1. Na<sub>3</sub>MnNp<sub>2</sub>Se<sub>6</sub> (C2/m, No. 12): r²SCAN+rVV10 shifted to the HSE06 gap theoretical E<sub>onset</sub> − E<sub>g</sub> 0.09 eV, E<sub>onset</sub> (direct absorption, α = 10/μm) 1.60 eV, linear absorption coefficient (direct transitions, 589 nm) 3.2 per μm, theoretical maximum power conversion efficiency of a 0.5 μm thick solar cell from direct absorption 28.9 %
2. Na<sub>2</sub>ZnSiTe<sub>4</sub> (I-42m, No. 121): r²SCAN+rVV10 shifted to the HSE06 gap theoretical E<sub>onset</sub> − E<sub>g</sub> 0.89 eV, E<sub>onset</sub> (direct absorption, α = 10/μm) 2.60 eV, linear absorption coefficient (direct transitions, 589 nm) 1.2 per μm, theoretical maximum power conversion efficiency of a 0.5 μm thick solar cell from direct absorption 13.2 %
3. ThTe<sub>3</sub> (Cmcm, No. 63): r²SCAN+rVV10 shifted to the HSE06 gap theoretical E<sub>onset</sub> − E<sub>g</sub> 0.71 eV, E<sub>onset</sub> (direct absorption, α = 10/μm) 1.88 eV, linear absorption coefficient (direct transitions, 589 nm) 12 per μm, theoretical maximum power conversion efficiency of a 0.5 μm thick solar cell from direct absorption 13.6 %
4. Zr<sub>2</sub>CoIrBi<sub>2</sub> (Pm, No. 6): r²SCAN shifted to the HSE06 gap theoretical E<sub>onset</sub> − E<sub>g</sub> 0.34 eV, E<sub>onset</sub> (direct absorption, α = 10/μm) 1.93 eV, linear absorption coefficient (direct transitions, 589 nm) 13 per μm, theoretical maximum power conversion efficiency of a 0.5 μm thick solar cell from direct absorption 23.4 %
5. HgMn(SeO<sub>4</sub>)<sub>2</sub> (C2/m, No. 12): r²SCAN+U shifted to the HSE06 gap theoretical E<sub>onset</sub> − E<sub>g</sub> 0.59 eV, linear absorption coefficient (direct transitions, 589 nm) 0.00 per μm, theoretical maximum power conversion efficiency of a 0.5 μm thick solar cell from direct absorption 6.2 %
6. FrCuPaS<sub>3</sub> (Cmcm, No. 63): r²SCAN+rVV10 shifted to the HSE06 gap theoretical E<sub>onset</sub> − E<sub>g</sub> 0.02 eV, E<sub>onset</sub> (direct absorption, α = 10/μm) 4.13 eV, linear absorption coefficient (direct transitions, 589 nm) 0.00 per μm, theoretical maximum power conversion efficiency of a 0.5 μm thick solar cell from direct absorption 15.6 %
7. Ba<sub>2</sub>AgP (R-3m, No. 166): r²SCAN+rVV10 shifted to the HSE06 gap theoretical E<sub>onset</sub> − E<sub>g</sub> 0.15 eV, E<sub>onset</sub> (direct absorption, α = 10/μm) 1.79 eV, linear absorption coefficient (direct transitions, 589 nm) 22 per μm, theoretical maximum power conversion efficiency of a 0.5 μm thick solar cell from direct absorption 27.5 %
8. In2Nb6VCl18 (R-3): r²SCAN+U shifted to the HSE06 gap theoretical E<sub>onset</sub> − E<sub>g</sub> 0.09 eV, E<sub>onset</sub> (direct absorption, α = 10/μm) 1.40 eV, linear absorption coefficient (direct transitions, 589 nm) 2.0 per μm, theoretical maximum power conversion efficiency of a 0.5 μm thick solar cell from direct absorption 26.0 %
9. HfP<sub>2</sub>Se<sub>6</sub> (Fdd2, No. 43): r²SCAN+rVV10 shifted to the HSE06 gap theoretical E<sub>onset</sub> − E<sub>g</sub> 0.08 eV, E<sub>onset</sub> (direct absorption, α = 10/μm) 2.95 eV, linear absorption coefficient (direct transitions, 589 nm) 0.00 per μm, theoretical maximum power conversion efficiency of a 0.5 μm thick solar cell from direct absorption 9.3 %
10. BaAgZnF<sub>7</sub> (P2<sub>1</sub>/c, No. 14): r²SCAN shifted to the HSE06 gap theoretical E<sub>onset</sub> − E<sub>g</sub> 0.04 eV, E<sub>onset</sub> (direct absorption, α = 10/μm) 2.94 eV, linear absorption coefficient (direct transitions, 589 nm) 0.00 per μm, theoretical maximum power conversion efficiency of a 0.5 μm thick solar cell from direct absorption 8.1 %
11. HoPSe<sub>2</sub>S<sub>2</sub> (P-1, No. 2): r²SCAN+rVV10 shifted to the HSE06 gap (remark: 4f levels left out) theoretical E<sub>onset</sub> − E<sub>g</sub> 0.36 eV, E<sub>onset</sub> (direct absorption, α = 10/μm) 3.66 eV, linear absorption coefficient (direct transitions, 589 nm) 0.00 per μm, theoretical maximum power conversion efficiency of a 0.5 μm thick solar cell from direct absorption 5.2 %
12. TlRuO4Cl (C2/m): r²SCAN+rVV10 shifted to the HSE06 gap theoretical E<sub>onset</sub> − E<sub>g</sub> 0.14 eV, E<sub>onset</sub> (direct absorption, α = 10/μm) 1.91 eV, theoretical maximum power conversion efficiency of a 0.5 μm thick solar cell from direct absorption 28.4 %
13. CaYMo<sub>2</sub>O<sub>6</sub> (Pm, No. 6): r²SCAN+U shifted to the HSE06 gap theoretical E<sub>onset</sub> − E<sub>g</sub> 0.18 eV, E<sub>onset</sub> (direct absorption, α = 10/μm) 2.03 eV, linear absorption coefficient (direct transitions, 589 nm) 18 per μm, theoretical maximum power conversion efficiency of a 0.5 μm thick solar cell from direct absorption 25.8 %
14. Ag<sub>2</sub>SnSe<sub>3</sub> (Fdd2, No. 43): r²SCAN+rVV10 shifted to the HSE06 gap theoretical E<sub>onset</sub> − E<sub>g</sub> 0.49 eV, E<sub>onset</sub> (direct absorption, α = 10/μm) 2.06 eV, linear absorption coefficient (direct transitions, 589 nm) 12 per μm, theoretical maximum power conversion efficiency of a 0.5 μm thick solar cell from direct absorption 18.6 %
15. TiSiTe6 (C2/m): r²SCAN+rVV10 shifted to the HSE06 gap theoretical E<sub>onset</sub> − E<sub>g</sub> 0.20 eV, E<sub>onset</sub> (direct absorption, α = 10/μm) 0.97 eV, linear absorption coefficient (direct transitions, 589 nm) 56 per μm, theoretical maximum power conversion efficiency of a 0.5 μm thick solar cell from direct absorption 15.3 %
16. LiAgCuCl<sub>4</sub> (Imma, No. 74): r²SCAN shifted to the HSE06 gap theoretical E<sub>onset</sub> − E<sub>g</sub> 0.15 eV, E<sub>onset</sub> (direct absorption, α = 10/μm) 2.40 eV, linear absorption coefficient (direct transitions, 589 nm) 1.3 per μm, theoretical maximum power conversion efficiency of a 0.5 μm thick solar cell from direct absorption 20.0 %
17. MoP<sub>2</sub>O<sub>7</sub> (P2<sub>1</sub>, No. 4): r²SCAN+U shifted to the HSE06 gap theoretical E<sub>onset</sub> − E<sub>g</sub> 0.11 eV, E<sub>onset</sub> (direct absorption, α = 10/μm) 2.26 eV, linear absorption coefficient (direct transitions, 589 nm) 0.58 per μm, theoretical maximum power conversion efficiency of a 0.5 μm thick solar cell from direct absorption 13.6 %
18. Li<sub>3</sub>PaSn<sub>2</sub>Te<sub>6</sub> (C2/m, No. 12): r²SCAN+rVV10 shifted to the HSE06 gap theoretical E<sub>onset</sub> − E<sub>g</sub> 0.41 eV, E<sub>onset</sub> (direct absorption, α = 10/μm) 1.76 eV, linear absorption coefficient (direct transitions, 589 nm) 14 per μm, theoretical maximum power conversion efficiency of a 0.5 μm thick solar cell from direct absorption 22.1 %
19. Cu<sub>2</sub>CdCl<sub>4</sub> (P-42m, No. 111): r²SCAN shifted to the HSE06 gap theoretical E<sub>onset</sub> − E<sub>g</sub> 0.03 eV, E<sub>onset</sub> (direct absorption, α = 10/μm) 4.06 eV, linear absorption coefficient (direct transitions, 589 nm) 0.00 per μm, theoretical maximum power conversion efficiency of a 0.5 μm thick solar cell from direct absorption 12.0 %
20. wurtzite MnO: r²SCAN+U shifted to the HSE06 gap theoretical E<sub>onset</sub> − E<sub>g</sub> 0.13 eV, E<sub>onset</sub> (direct absorption, α = 10/μm) 4.99 eV, linear absorption coefficient (direct transitions, 589 nm) 1.0 per μm, theoretical maximum power conversion efficiency of a 0.5 μm thick solar cell from direct absorption 17.9 %
21. Fe7O4(PO4)4 (P-1): r²SCAN+U shifted to the HSE06 gap theoretical E<sub>onset</sub> − E<sub>g</sub> 0.00 eV, E<sub>onset</sub> (direct absorption, α = 10/μm) 1.69 eV, theoretical maximum power conversion efficiency of a 0.5 μm thick solar cell from direct absorption 23.4 %
22. TlBaAsS4 (P21/m): r²SCAN+rVV10 shifted to the HSE06 gap theoretical E<sub>onset</sub> − E<sub>g</sub> 0.50 eV, E<sub>onset</sub> (direct absorption, α = 10/μm) 3.47 eV, linear absorption coefficient (direct transitions, 589 nm) 0.00 per μm, theoretical maximum power conversion efficiency of a 0.5 μm thick solar cell from direct absorption 3.9 %
23. Na2HgMnI6 (R3): r²SCAN+U+rVV10 shifted to the HSE06 gap theoretical E<sub>onset</sub> − E<sub>g</sub> 0.10 eV, E<sub>onset</sub> (direct absorption, α = 10/μm) 3.04 eV, linear absorption coefficient (direct transitions, 589 nm) 0.00 per μm, theoretical maximum power conversion efficiency of a 0.5 μm thick solar cell from direct absorption 8.4 %
24. Rh<sub>2</sub>TeSCl<sub>2</sub> (Cm, No. 8): r²SCAN+rVV10 shifted to the HSE06 gap theoretical E<sub>onset</sub> − E<sub>g</sub> 0.25 eV, E<sub>onset</sub> (direct absorption, α = 10/μm) 2.44 eV, linear absorption coefficient (direct transitions, 589 nm) 1.6 per μm, theoretical maximum power conversion efficiency of a 0.5 μm thick solar cell from direct absorption 20.7 %